Calculated properties

When tetragonal ScRhPtSn in I-4m2, no. 119 is calculated with PET-MAD-S 1.6 (machine-learned potential) (remark: without LO-TO splitting), the highest phonon wavenumber at q = 0 (without LO–TO splitting) is 250 1/cm. We ran r2SCAN shifted to the HSE06 gap on half-Heusler TiCoAs in F-43m and found that its absorption coefficient at 589 nm from direct transitions is 0.00 per μm and its theoretical maximum power conversion efficiency of a 0.5 μm thick solar cell from direct absorption is 5.2 %. When S on F's site in Ca5(BO3)3F in Cm is calculated with r2SCAN with HSE06 band edges, the ZPL energy for electron capture by the 0 charge state is 4.32 eV, the relaxation energy E_rel (electron capture, initial charge 0) is 1.12 eV, the average phonon energy ⟨ħω⟩ for electron trapping at a defect of charge 0 is 59 meV, the lower bound on the electron–phonon coupling strength (Huang–Rhys S) for electron capture at defect charge 0 is 19.0, the classical energy barrier to non-radiative electron capture by the defect in charge state 0 is 2.30 eV and the PL peak position for radiative electron capture by the 0 charge state is 3.20 eV. We ran DFT (r2SCAN) on Cd3Pt4Li in I4/mmm (remark: without LO-TO splitting) and found that its highest phonon wavenumber at q = 0 (without LO–TO splitting) is 348 1/cm.